Compound & Space group & System & Theory & Result \\
\hline
(100)-oriented Sr2Ca3Sb4 surface & P21/c & top layer Sb, then Sr & r2SCAN+rVV10 & outer atoms move out from slab middle (Sb) -0.08 Å \\
Os4Al13 & C2/m & (010) surface, ending in Os4Al13 over Os4Al13 & r2SCAN & outer atoms move out from slab middle (Os) -0.09 Å \\
(01-11)-oriented Ba2MgH6 surface & P-3m1 & top layer 2 H, then H & r2SCAN & outer atoms move out from slab middle (H) -0.15 Å \\
Ti3WIr2 & Cmmm & (110) surface, ending in half a plane of Ti over Ir, Ti and W & r2SCAN & outer atoms move out from slab middle (Ti) -0.10 Å \\